Simulation summary

[r²SCAN+rVV10] Lu(NH3)Br3 in #2: E_above_hull = 0.0 meV per atom, energy of cohesion = 3.89 eV/atom, mass density = 4.45 g/cm^3
[r2SCAN] Ba(O2)3 in #15: E_above_hull = 99 meV per atom, energy of cohesion = 3.54 eV/atom, mass density = 3.10 g/cm^3
[r2SCAN] BaSn2O3 in Pnna: E_above_hull = 101 meV per atom, energy of cohesion = 4.80 eV/atom, mass density = 5.59 g/cm^3, SOC-corrected formation energy = -1.946 eV/atom
[r²SCAN+rVV10] C10H12MoO2S4 in #2: E_above_hull = 196 meV per atom, energy of cohesion = 4.67 eV/atom, mass density = 1.85 g/cm^3
[r2SCAN] CsMn5S8 in #1: E_above_hull = 19 meV per atom, energy of cohesion = 3.89 eV/atom, mass density = 3.84 g/cm^3
[r²SCAN+rVV10] PdPaI6 in C2/m: E_above_hull = 37 meV per atom, energy of cohesion = 3.30 eV/atom, mass density = 5.91 g/cm^3, SOC-corrected formation energy = -0.794 eV/atom
[r2SCAN] Li3PaSn2S6 in #12: E_above_hull = 48 meV per atom, energy of cohesion = 4.19 eV/atom, mass density = 4.34 g/cm^3, SOC-corrected formation energy = -1.244 eV/atom
[r2SCAN] Na2YAcF8 in #119: E_above_hull = 52 meV per atom, energy of cohesion = 5.37 eV/atom, mass density = 4.86 g/cm^3, SOC-corrected formation energy = -3.970 eV/atom
[r²SCAN+rVV10] UIClF in R3m: E_above_hull = 10 meV per atom, energy of cohesion = 4.95 eV/atom, mass density = 6.46 g/cm^3, SOC-corrected formation energy = -2.485 eV/atom
[r²SCAN+rVV10] Zr2BrCl5 in Amm2: E_above_hull = 13 meV per atom, energy of cohesion = 4.52 eV/atom, mass density = 3.36 g/cm^3
[r²SCAN+rVV10] LiTl2ZnCl5 in #36: E_above_hull = 29 meV per atom, energy of cohesion = 3.10 eV/atom, mass density = 4.80 g/cm^3, SOC-corrected formation energy = -1.442 eV/atom
[r2SCAN] ordered Mg0.5Zn0.5SiP2 in #82: E_above_hull = 16 meV per atom, energy of cohesion = 3.71 eV/atom, mass density = 2.81 g/cm^3